Calculated properties

KCaBi in F-43m
functional: r²SCAN+rVV10
total spin moment: 0.00 μB per formula unit

rhombohedral WCa2SrO6 in No. 146
functional: HSE06
magnetic moment: 0.00 μB per formula unit